Calculated properties

Cu2AgAu8 [Cmmm]; r2SCAN meta-GGA; electric field gradient Vzz at Cu: -0.87 ×10²¹ V/m²; Cu quadrupolar asymmetry parameter ηQ: 0.36; magnitude of CQ(Cu): 4.65 MHz; maximum copper nuclear quadrupole resonance (NQR) frequency: 2.38 MHz
Cu3Ga3Te4Se2 [C2]; r²SCAN+rVV10; stiffness matrix element C46: -0.4 GPa
Rb3Cd2SnF9 [P-3m1]; r2SCAN meta-GGA; volume per atom: 18.3 Å3/atom
rhombohedral LaAlO3 [R-3c], F_O–H_i pair; PBE0; binding energy ((F_O–H_i)^{••} from F_O^{•} + H_i^{•}, isolated defects minus complex): -0.07 eV
HoAl [Pbcm]; r2SCAN meta-GGA; modulus of rigidity (G): 49.0 GPa; elastic modulus: 119 GPa; Poisson's ratio (μ): 0.22; density: 6.97 g/cm³; B: 69.9 GPa; universal elastic anisotropy (AU): 0.14 [observed: density 6.892 g/cm³ (X-ray density)]
cubic perovskite RbPbF3 [Pm-3m]; r²SCAN shifted to the HSE06 gap; photon energy hν at the 10 per micron onset of direct absorption: 4.60 eV; direct optical absorption coefficient α at λ = 589 nm: 0.00 per μm; photovoltaic efficiency limit of a 0.5 μm film from direct optical transitions: 0.0 %
SrTiSi2O7 [Cmcm], at 600 K; r2SCAN meta-GGA; size of cubic forces relative to harmonic forces in per cent for classical thermal motion: 19; percentage of the inverse lifetime of heat-carrying phonons due to four-phonon collisions: 25; coherences' conductivity κC as a percentage of total lattice thermal conductivity: 33
CrN [P-6m2]; r2SCAN meta-GGA; color coordinate L*: 73; a*: -1; CIELAB b* (+ yellow, − blue): 1; C*ab: 1
In2Sn2IBr5 [Cm]; DFT (PBEsol); volume per atom: 34.9 Å3/atom
SrCaLaBiO6 [Pc]; HSE06 hybrid DFT; calculated energy band gap: 3.93 eV
NiCu5Zn2 [P4/mmm]; r2SCAN meta-GGA; shortest Cu–Zn bond length: 2.54 Å; shortest Ni–Cu bond length: 2.54 Å
Li2SrNbF8 [I-4]; HSE06 hybrid DFT; max. abs. magnetic moment per Nb atom (within atomic spheres): 0.56 μB
I4/mmm In(101) on Pnma YScO3(001); r²SCAN+rVV10; shortest film–substrate distance: 2.24 Å; interface dipole: 0.608 eV
chalcopyrite CuGaS2 [I-42d]; r2SCAN meta-GGA; gravimetric heat capacity (T = 300 K): 0.459 kJ/(kg K)
C14H20N2O10 [P-1]; r²SCAN+rVV10 shifted to the HSE06 gap; principal index of refraction at λ = 589 nm with vibration direction 33° from c: 1.60; index of refraction at 589 nm along a principal axis tilted 41° from a: 1.76; principal refractive index at 589 nm (24° from b): 1.81
Co dopant on the interfacial Pt site of the PtSi(001)/Si(001) contact, 0.84×10¹⁴ per cm²; r2SCAN meta-GGA (remark: an idealized interface; this method failed its lab check); segregation energy from bulk PtSi: 0.29 eV